First-principles data

At the GGA-PBE level, Cu3Mn3Sn2 (space group Amm2) shows a cell volume (16 atoms) of 236.2 Å³ and a volume per atom of 14.76 Å³.
At the r²SCAN level, zinc-blende gallium monoarsenide (space group F-43m) shows a cell volume of 181.9 Å³ and a number of formula units Z of 4.